First-principles data

We ran r2SCAN on ZnAs (space group #44) and found that its 3d orbital population per Zn atom (occupied states) is 10, its mean energy of the filled zinc 3d states measured from the Fermi level is -7.15 eV, its 4s orbital population per As atom (occupied states) is 1.8, its mean energy of the filled arsenic 4s states measured from the Fermi level is -10.76 eV, its 4p orbital population per As atom (occupied states) is 4.1 and its mean energy of the filled arsenic 4p states measured from the Fermi level is -2.78 eV.
When Y4Ir7Si6 (space group Im-3m) is calculated with r2SCAN, the 4d orbital population per Y atom (occupied states) is 2.2, the mean energy of the filled yttrium 4d states measured from the Fermi level is -3.38 eV, the 5d orbital population per Ir atom (occupied states) is 8.0, the mean energy of the filled iridium 5d states measured from the Fermi level is -3.03 eV, the 3p orbital population per Si atom (occupied states) is 2.9 and the mean energy of the filled silicon 3p states measured from the Fermi level is -3.67 eV.
We ran r2SCAN+U+rVV10 on RbCuRhCl6 (space group #5) and found that its 4p orbital population per Rb atom (occupied states) is 6.0, its barycentre of the filled part of the Rb 4p band referenced to the valence band edge E_v is -9.57 eV, its 3d orbital population per Cu atom (occupied states) is 9.3, its barycentre of the filled part of the Cu 3d band referenced to the valence band edge E_v is -3.81 eV, its 4d orbital population per Rh atom (occupied states) is 7.6 and its barycentre of the filled part of the Rh 4d band referenced to the valence band edge E_v is -2.09 eV.
When Mg8PtGa2 (space group #12) is calculated with r2SCAN, the 5d orbital population per Pt atom (occupied states) is 9.5, the mean energy of the filled platinum 5d states measured from the Fermi level is -3.56 eV, the 4s orbital population per Ga atom (occupied states) is 1.7, the mean energy of the filled gallium 4s states measured from the Fermi level is -6.43 eV, the 4p orbital population per Ga atom (occupied states) is 3.9 and the mean energy of the filled gallium 4p states measured from the Fermi level is -2.43 eV.
We ran r2SCAN on Sc8AsP3Te4 (space group #166) and found that its 3d orbital population per Sc atom (occupied states) is 1.9, its mean energy of the filled scandium 3d states measured from the Fermi level is -2.92 eV, its 4s orbital population per As atom (occupied states) is 1.6, its mean energy of the filled arsenic 4s states measured from the Fermi level is -11.52 eV, its 4p orbital population per As atom (occupied states) is 4.1 and its mean energy of the filled arsenic 4p states measured from the Fermi level is -3.39 eV.
We ran r2SCAN on CuSn2 (space group Pnma) and found that its 3d orbital population per Cu atom (occupied states) is 9.7, its mean energy of the filled copper 3d states measured from the Fermi level is -3.61 eV, its 5s orbital population per Sn atom (occupied states) is 1.6, its mean energy of the filled tin 5s states measured from the Fermi level is -6.88 eV, its 5p orbital population per Sn atom (occupied states) is 2.5 and its mean energy of the filled tin 5p states measured from the Fermi level is -3.47 eV.
When CsAgBiBr5 (space group #15) is calculated with r2SCAN+rVV10, the 6p orbital population per Bi atom (occupied states) is 2.0, the 4p orbital population per Br atom (occupied states) is 5.5 and the barycentre of the filled part of the Br 4p band referenced to the valence band edge E_v is -1.81 eV.
We ran r2SCAN+rVV10 on C12H14CuN4O4 (space group #4) and found that its 2p orbital population per N atom (occupied states) is 3.4, its barycentre of the filled part of the N 2p band referenced to the valence band edge E_v is -5.57 eV, its 1s orbital population per H atom (occupied states) is 0.7 and its barycentre of the filled part of the H 1s band referenced to the valence band edge E_v is -6.09 eV.
We ran r2SCAN on Rb2Pd3PtO6 (space group #166) and found that its 2p orbital population per O atom (occupied states) is 4.9 and its barycentre of the filled part of the O 2p band referenced to the valence band edge E_v is -4.63 eV.
When Rb2NbF7 (space group #15) is calculated with r2SCAN, the 4p orbital population per Rb atom (occupied states) is 6.0, the barycentre of the filled part of the Rb 4p band referenced to the valence band edge E_v is -6.73 eV, the 4d orbital population per Nb atom (occupied states) is 2.1, the barycentre of the filled part of the Nb 4d band referenced to the valence band edge E_v is -3.34 eV, the 2p orbital population per F atom (occupied states) is 5.6 and the barycentre of the filled part of the F 2p band referenced to the valence band edge E_v is -1.58 eV.
When La2Cu2Ga3 (space group #12) is calculated with r2SCAN, the 5d orbital population per La atom (occupied states) is 2.3, the mean energy of the filled lanthanum 5d states measured from the Fermi level is -2.05 eV, the 4f orbital population per La atom (occupied states) is 0.2, the mean energy of the filled lanthanum 4f states measured from the Fermi level is -1.53 eV, the 3d orbital population per Cu atom (occupied states) is 9.7 and the mean energy of the filled copper 3d states measured from the Fermi level is -3.11 eV.
When La3Pd4Al7 (space group #12) is calculated with r2SCAN, the 5d orbital population per La atom (occupied states) is 2.3, the mean energy of the filled lanthanum 5d states measured from the Fermi level is -2.49 eV, the 4f orbital population per La atom (occupied states) is 0.2, the mean energy of the filled lanthanum 4f states measured from the Fermi level is -1.93 eV, the 4d orbital population per Pd atom (occupied states) is 9.3 and the mean energy of the filled palladium 4d states measured from the Fermi level is -3.69 eV.
We ran r2SCAN on Ca5Au4Zn (space group #123) and found that its 5d orbital population per Au atom (occupied states) is 9.9, its mean energy of the filled gold 5d states measured from the Fermi level is -4.72 eV, its 3d orbital population per Zn atom (occupied states) is 10 and its mean energy of the filled zinc 3d states measured from the Fermi level is -7.23 eV.
When RbNdTa2O7 (space group P4/mmm) is calculated with r2SCAN, the 4p orbital population per Rb atom (occupied states) is 6.0, the barycentre of the filled part of the Rb 4p band referenced to the valence band edge E_v is -8.99 eV, the 5d orbital population per Nd atom (occupied states) is 1.1, the barycentre of the filled part of the Nd 5d band referenced to the valence band edge E_v is -2.95 eV, the 5d orbital population per Ta atom (occupied states) is 2.4 and the barycentre of the filled part of the Ta 5d band referenced to the valence band edge E_v is -3.88 eV.
We ran r2SCAN+rVV10 on C16H12Cl4N2 (space group P21/c) and found that its 2p orbital population per C atom (occupied states) is 2.7, its barycentre of the filled part of the C 2p band referenced to the valence band edge E_v is -5.27 eV, its 1s orbital population per H atom (occupied states) is 0.7, its barycentre of the filled part of the H 1s band referenced to the valence band edge E_v is -5.72 eV, its 2p orbital population per N atom (occupied states) is 3.4 and its barycentre of the filled part of the N 2p band referenced to the valence band edge E_v is -3.78 eV.
We ran r2SCAN+U on K2MnVCl6 (space group #14) and found that its 3p orbital population per Cl atom (occupied states) is 5.7 and its barycentre of the filled part of the Cl 3p band referenced to the valence band edge E_v is -3.34 eV.
We ran r2SCAN on Pd2AgSb (space group Fm-3m) and found that its 4d orbital population per Pd atom (occupied states) is 9.4, its mean energy of the filled palladium 4d states measured from the Fermi level is -2.94 eV, its 4d orbital population per Ag atom (occupied states) is 9.8, its mean energy of the filled silver 4d states measured from the Fermi level is -4.74 eV, its 5s orbital population per Sb atom (occupied states) is 1.7 and its mean energy of the filled antimony 5s states measured from the Fermi level is -9.81 eV.
When CsKReS4 (space group #11) is calculated with r2SCAN+rVV10, the 5p orbital population per Cs atom (occupied states) is 6.0, the mean energy of the filled cesium 5p states measured from the Fermi level is -8.88 eV, the 3p orbital population per K atom (occupied states) is 6.0, the mean energy of the filled potassium 3p states measured from the Fermi level is -14.25 eV, the 5d orbital population per Re atom (occupied states) is 5.1 and the mean energy of the filled rhenium 5d states measured from the Fermi level is -4.84 eV.
When Fe9ZnGe2 (space group #139) is calculated with r2SCAN, the 4p orbital population per Ge atom (occupied states) is 3.4 and the mean energy of the filled germanium 4p states measured from the Fermi level is -4.62 eV.
When CaCu4Al8 (space group #139) is calculated with r2SCAN, the 3d orbital population per Cu atom (occupied states) is 9.7, the mean energy of the filled copper 3d states measured from the Fermi level is -4.29 eV, the 3p orbital population per Al atom (occupied states) is 2.4 and the mean energy of the filled aluminum 3p states measured from the Fermi level is -4.21 eV.
When SrAlIO6 (space group #163) is calculated with r2SCAN, the 3p orbital population per Al atom (occupied states) is 0.7, the barycentre of the filled part of the Al 3p band referenced to the valence band edge E_v is -3.49 eV, the 5p orbital population per I atom (occupied states) is 1.5, the barycentre of the filled part of the I 5p band referenced to the valence band edge E_v is -5.58 eV, the 2p orbital population per O atom (occupied states) is 5.0 and the barycentre of the filled part of the O 2p band referenced to the valence band edge E_v is -1.90 eV.
When KNaZnS2 (space group #15) is calculated with r2SCAN+rVV10, the 3p orbital population per K atom (occupied states) is 6.0, the barycentre of the filled part of the K 3p band referenced to the valence band edge E_v is -13.35 eV, the 3d orbital population per Zn atom (occupied states) is 10, the barycentre of the filled part of the Zn 3d band referenced to the valence band edge E_v is -5.69 eV, the 3p orbital population per S atom (occupied states) is 5.3 and the barycentre of the filled part of the S 3p band referenced to the valence band edge E_v is -1.48 eV.
When Ba2CaSn2Sb4 (space group C2/m) is calculated with r2SCAN+rVV10, the 5p orbital population per Ba atom (occupied states) is 6.0, the mean energy of the filled barium 5p states measured from the Fermi level is -14.58 eV, the 5s orbital population per Sn atom (occupied states) is 1.7, the mean energy of the filled tin 5s states measured from the Fermi level is -7.28 eV, the 5p orbital population per Sn atom (occupied states) is 2.5 and the 5s orbital population per Sb atom (occupied states) is 1.7.
When WPd2Cu (space group P4/mmm) is calculated with r2SCAN, the 5d orbital population per W atom (occupied states) is 4.9, the mean energy of the filled tungsten 5d states measured from the Fermi level is -2.93 eV, the 4d orbital population per Pd atom (occupied states) is 9.2, the mean energy of the filled palladium 4d states measured from the Fermi level is -3.55 eV, the 3d orbital population per Cu atom (occupied states) is 9.8 and the mean energy of the filled copper 3d states measured from the Fermi level is -2.24 eV.
When Mg8In5Sn (space group #82) is calculated with r2SCAN, the 5p orbital population per Sn atom (occupied states) is 3.6 and the mean energy of the filled tin 5p states measured from the Fermi level is -2.24 eV.
We ran r2SCAN on Hf5Zr2Co2Pd (space group #127) and found that its 5d orbital population per Hf atom (occupied states) is 3.0, its mean energy of the filled hafnium 5d states measured from the Fermi level is -2.03 eV, its 4d orbital population per Zr atom (occupied states) is 3.0, its mean energy of the filled zirconium 4d states measured from the Fermi level is -1.43 eV, its 3d orbital population per Co atom (occupied states) is 7.9 and its mean energy of the filled cobalt 3d states measured from the Fermi level is -2.16 eV.
We ran r2SCAN on La2MgSn (space group #225) and found that its 5d orbital population per La atom (occupied states) is 2.5, its mean energy of the filled lanthanum 5d states measured from the Fermi level is -1.66 eV, its 4f orbital population per La atom (occupied states) is 0.1, its mean energy of the filled lanthanum 4f states measured from the Fermi level is -1.15 eV, its 5s orbital population per Sn atom (occupied states) is 1.4 and its mean energy of the filled tin 5s states measured from the Fermi level is -7.37 eV.
When Ba3PdO (space group #15) is calculated with r2SCAN+rVV10, the 5p orbital population per Ba atom (occupied states) is 5.9, the mean energy of the filled barium 5p states measured from the Fermi level is -13.98 eV, the 4d orbital population per Pd atom (occupied states) is 9.7, the mean energy of the filled palladium 4d states measured from the Fermi level is -2.63 eV, the 2p orbital population per O atom (occupied states) is 5.2 and the mean energy of the filled oxygen 2p states measured from the Fermi level is -3.71 eV.
When Y2Co3ZnGe4 (space group #115) is calculated with r2SCAN, the 4d orbital population per Y atom (occupied states) is 2.2, the mean energy of the filled yttrium 4d states measured from the Fermi level is -2.80 eV, the 3d orbital population per Co atom (occupied states) is 8.0, the mean energy of the filled cobalt 3d states measured from the Fermi level is -1.73 eV, the 3d orbital population per Zn atom (occupied states) is 9.9 and the mean energy of the filled zinc 3d states measured from the Fermi level is -7.79 eV.
We ran r2SCAN+U on Na4MnSbO6 (space group #1) and found that its 3d orbital population per Mn atom (occupied states) is 4.9, its barycentre of the filled part of the Mn 3d band referenced to the valence band edge E_v is -3.74 eV, its 5s orbital population per Sb atom (occupied states) is 0.7, its barycentre of the filled part of the Sb 5s band referenced to the valence band edge E_v is -8.43 eV, its 5p orbital population per Sb atom (occupied states) is 1.1 and its barycentre of the filled part of the Sb 5p band referenced to the valence band edge E_v is -5.19 eV.
When C3H10BaNO9P3 (space group #2) is calculated with r2SCAN+rVV10, the 2p orbital population per O atom (occupied states) is 5.0, the barycentre of the filled part of the O 2p band referenced to the valence band edge E_v is -2.27 eV, the 2p orbital population per N atom (occupied states) is 3.0, the barycentre of the filled part of the N 2p band referenced to the valence band edge E_v is -6.51 eV, the 1s orbital population per H atom (occupied states) is 0.5 and the barycentre of the filled part of the H 1s band referenced to the valence band edge E_v is -5.51 eV.
When chalcomenite (CuSeO3·2H2O) is calculated with r2SCAN+U, the 2p orbital population per O atom (occupied states) is 5.0 and the barycentre of the filled part of the O 2p band referenced to the valence band edge E_v is -3.31 eV.